- tetragonal PtTeO₄ in I4̄: MACE-MPA-0 (machine-learned potential) lowest optical phonon at the zone centre (negative if imaginary) 114.7 cm⁻¹
- orthorhombic ZrNiSi₂ in Cmcm: r2SCAN meta-GGA unscreened plasma energy of free electrons 3.27 eV, least unscreened plasma energy over polarisations 2.28 eV, lowest plasmon 18.84 eV, sunlight absorbed by an opaque piece 43 %, daylight through a 10 nm film 21 %, width of hyperbolic range 0.00 eV
- tetragonal Sc₃NbN₄ in I4/mmm: r2SCAN meta-GGA formation energy -1.97 eV/atom
- tetragonal Cd₅Ga₂Se₈ in I4̄m2: r2SCAN+rVV10 net magnetic moment 0.00 μB/atom
- orthorhombic Sc₃Ir₄Ga in Pmmm: r2SCAN meta-GGA bulk modulus 193 GPa
- trigonal Ca₃Au₂Bi in P3̄m1: r2SCAN meta-GGA absorption of a small sphere in water (400 to 700 nm) 23 μm²/μm³, absorption of a small sphere in water (700 to 1350 nm) 5.1 μm²/μm³
- orthorhombic Mg₄TiN₄ in Cmcm: r2SCAN meta-GGA volume 12.2 Å³/atom
- Nd3CuGeS7 in P63: r2SCAN meta-GGA rms displacement along one axis at 298 K (Nd) 0.085 Å, rms displacement along one axis at 298 K (Cu) 0.108 Å, rms displacement along one axis at 298 K (Ge) 0.083 Å, rms displacement along one axis at 298 K (S) 0.089 Å